First-principles data

## MnFe2P6 (P2/m)
DFT (PBE) results
theoretical density: 5.03 g/cm³
energy above the convex hull of competing phases: 20 meV atom⁻¹
E$_{coh}$: 4.37 eV atom⁻¹
density of states at the Fermi energy: 0.31 per eV per atom

## rock-salt SnS (Fm-3m)
r2SCAN+rVV10 results
theoretical density: 5.19 g/cm³
energy above the convex hull of competing phases: 90 meV atom⁻¹
E$_{coh}$: 3.70 eV atom⁻¹
density of states at the Fermi energy: 0.01 per eV per atom
experiment: SnS (Pnma): density = 5.08 g/cm³ (288 to 298 K), cohesive energy = 682 kJ/mol, or 3.53 eV per atom (heats of formation)